First-principles data

r²SCAN+U run on LaRu3V2O14 (C2) (remark: the magnetic order is undecided) finished: maximum magnetic moment on an individual atom = 1.24 μB, magnetization = 0.00 T, energy of the lowest non-ferromagnetic order relative to the ferromagnetic state = -78 meV per magnetic atom
HSE run on ZrSi2C3 (Imm2) finished: atomic volume = 12.1 Å³ per atom
PET-OMAD-S (machine-learned potential) run on Sn3S (Pmm2), under biaxial strain of +2% in the (001) plane finished: energy difference ΔE with respect to the unstrained lattice = 5.993 meV/atom, average in-plane stress (tensile positive) = 1.836 GPa
r²SCAN run on CaMgS2 (Cmcm) finished: energy above the convex hull = 96 meV/atom, cohesive energy per atom = 4.40 eV/atom, density = 2.39 g/cc
r²SCAN run on KSrF3 (Pnma) finished: EFG tensor eigenvalue V_zz for K = -1.62 ×10²¹ V/m², asymmetry parameter η of the K EFG tensor = 0.86, modulus of the potassium nuclear quadrupole coupling e²Qq/h = 2.36 MHz, K NQR frequency ν_NQR (highest line) = 1.31 MHz, EFG tensor eigenvalue V_zz for Sr = 2.40 ×10²¹ V/m², asymmetry parameter η of the Sr EFG tensor = 0.21
r²SCAN+rVV10 run on PdCoO2 (01-12) with a TaSe3 (001) overlayer finished: work of separation W_sep = 0.68 J/m2, shortest distance across the interface = 2.45 Å, work function of TaSe3 minus that of PdCoO2 = 0.68 eV
r²SCAN with HSE06 band edges run on Ba4B2ON4 (Cmce), N_B center (remark: further charges may be stable) finished: number of unpaired electrons in the +2 charge state = 0.00, number of unpaired electrons in the 0 charge state = 0.00, number of unpaired electrons in the -1 charge state = 1
WC run on LuScSe2 (R3m) finished: N(E) within ~0.2 eV of E_F = 0.366 states/eV per atom, average v_F = 3.020 10⁵ m/s
GGA-PBEsol run on B19 TiAu (Pmma), Hf_Ti center, 1 out of 16 finished: substitution energy = -0.03 eV
r²SCAN+rVV10 shifted to the HSE06 gap run on Tl3NdSb2Se6 (C2/m) finished: 589 nm refractive index for polarization 52° off the c-axis = 4.94, refractive index for 589 nm light polarised parallel to the b-axis = 5.10, 589 nm refractive index along an indicatrix axis inclined at 34° to a = 5.19
r²SCAN+rVV10 run on Fr4O5At (I4) finished: atomic volume = 25.4 Å³ per atom
r²SCAN run on Ba2Ir2Sn2N (C2/m) finished: elastic constant C11 = 65.1 GPa, elastic constant C12 = 38.2 GPa, elastic constant C13 = 39.5 GPa, elastic constant C22 = 107 GPa, elastic constant C23 = 54.9 GPa, elastic constant C33 = 96.2 GPa